Calculated properties

HSE06 run on BaSrTc2O6 (space group P4/mmm) finished: volume of the conventional unit cell (10 atoms) = 126.4 Å³, volume per atom = 12.64 Å³
PET-MAD-S 1.6 (machine-learned potential) run on Ga6AsN5 (space group P31m) finished: unit cell volume = 154.4 Å³, number of formula units Z = 1
PBEsol run on TaSi3C4 (space group Cm) finished: volume of the conventional unit cell (Z = 2) = 170.6 Å³
MACE-MPA-0 (machine-learned potential) run on Ba2Cu3AgO4 (space group C2/m) finished: unit cell volume = 351.2 Å³, number of atoms in the cell = 20
SevenNet-l3i5 (machine-learned potential) run on Sr2LaFe3O9 (space group P-3m1) finished: conventional cell volume (Z = 1) = 180.3 Å³
HSE06 run on Pd2Si3 (space group P63/mmc) finished: volume of the conventional unit cell = 156.0 Å³, number of formula units Z = 2
r2SCAN run on GeSi2O2 (space group P1) finished: conventional cell volume = 1282 Å³, number of formula units Z = 15
MACE-MPA-0 (machine-learned potential) run on ideal beta-cristobalite germanium dioxide finished: cell volume (Z = 8) = 512.8 Å³, volume per atom = 21.37 Å³
MACE-MPA-0 (machine-learned potential) run on MnAg7AuCu2 (space group Cm) finished: conventional cell volume (22 atoms) = 368.6 Å³
PBEsol+D3(BJ) run on Lu3TeSe2H3 (space group R32) finished: unit-cell volume (hexagonal axes, 27 atoms) = 411.5 Å³
rev-vdW-DF2 run on NiGaSe2 (space group I-42d) finished: unit cell volume = 343.7 Å³, number of atoms in the cell = 16
r²SCAN+D4 run on CuF2 (copper(II) fluoride) (space group Pbcn) finished: unit cell volume (Z = 4) = 134.9 Å³
r2SCAN run on Ba3HfSe5 (space group P-1) finished: cell volume V = 1719 Å³, number of atoms in the cell = 54
r2SCAN run on IrNiCuAl (space group F-43m) finished: volume of the unit cell (Z = 4) = 197.6 Å³
HSE06 run on A-type neodymium oxide finished: unit-cell volume = 77.05 Å³, number of atoms in the cell = 5
PBE run on epsilon-iron monosilicide (space group P213) finished: volume of the unit cell = 88.00 Å³, number of formula units Z = 4
LDA run on Pb2AsF (space group Pmmn) finished: cell volume V (Z = 2) = 192.0 Å³
MACE-MPA-0 (machine-learned potential) run on AuGa (space group P21/m) finished: volume of the conventional unit cell = 73.45 Å³, number of formula units Z = 2
PBE run on ReSTe (space group F-43m) finished: conventional cell volume = 1056 Å³, number of formula units Z = 16
r²SCAN-L run on CaCuBi (space group F-43m) finished: cell volume V (Z = 4) = 295.4 Å³
mBEEF run on Ga3AlAsSb3 (space group Pmm2) finished: volume of the unit cell = 219.9 Å³, number of formula units Z = 1
r2SCAN run on Ti2NbO6 (space group P42/mnm) finished: unit-cell volume (18 atoms) = 196.7 Å³
optB88-vdW run on Ga3AlN2P2 (space group Cmm2) finished: unit cell volume = 257.0 Å³, number of formula units Z = 2
r²SCAN+U run on lammerite-β (Cu3(AsO4)2) (space group P21/c) finished: cell volume V = 619.8 Å³, number of formula units Z = 4
r2SCAN run on Ba2HfNbTe6 (space group P21) finished: cell volume V (Z = 4) = 1415 Å³
MACE-MPA-0 (machine-learned potential) run on ordered In0.5Ga0.25Al0.25Sb (space group P1) finished: unit cell volume = 263.3 Å³, number of atoms in the cell = 8
r2SCAN run on Hg3GeO4 (space group P1) finished: conventional cell volume = 146.3 Å³, number of atoms in the cell = 8
PBEsol run on MoTaNbAlC3 (space group Pm) finished: unit cell volume = 160.4 Å³, number of atoms in the cell = 14
PBEsol run on HfCoIn5 (space group P4/mmm) finished: volume of the unit cell = 142.1 Å³, number of atoms in the cell = 7
PBEsol run on TiTaNb2C2 (space group P3m1) finished: unit cell volume = 80.88 Å³, number of formula units Z = 1, volume per atom = 13.48 Å³
r²SCAN+rVV10 run on BaCaSiS4 (space group P21/m) finished: volume of the unit cell (14 atoms) = 342.2 Å³, volume per atom = 24.44 Å³
SevenNet-0 (machine-learned potential) run on half-Heusler ZrCoSb (space group F-43m) finished: conventional cell volume = 231.3 Å³, number of atoms in the cell = 12